Simulation summary

- HfN₄Sc₄ [#87]: r2SCAN states at the Fermi level 0.26 per eV per atom
- Ga₂Ir₂Li₂TiZn [#115]: r2SCAN states at the Fermi level 0.51 per eV per atom
- AuH₅K₇ [#63]: r2SCAN+rVV10 states at the Fermi level 0.29 per eV per atom
- Sn2AsP [Amm2]: r2SCAN states at the Fermi level 0.27 per eV per atom
- LaRh2SnP [P4/nmm]: r2SCAN states at the Fermi level 0.55 per eV per atom
- Cu₂Gd [#74]: r2SCAN states at the Fermi level 0.59 per eV per atom
- BaPdInSi2 [I4mm]: r2SCAN states at the Fermi level 0.29 per eV per atom
- Ge₃Ni₄SbY₂ [#115]: r2SCAN states at the Fermi level 0.49 per eV per atom
- Ga₂LaPd₄Y [#26]: r2SCAN states at the Fermi level 0.41 per eV per atom
- Ge₂La₃Zn₄ [#12]: r2SCAN states at the Fermi level 0.41 per eV per atom
- PSc₂Si [#63]: r2SCAN states at the Fermi level 0.31 per eV per atom
- Au₄InY₅ [#123]: r2SCAN states at the Fermi level 0.58 per eV per atom